Calculated properties

When the (0001) surface of MnIn4SnS8 [R3m] (ending in 3 S over S) is calculated with r2SCAN, the work function is 5.80 eV.
We ran r2SCAN on Ti5NbO12 [#12] and found that its volume is 10.7 Å³ per atom.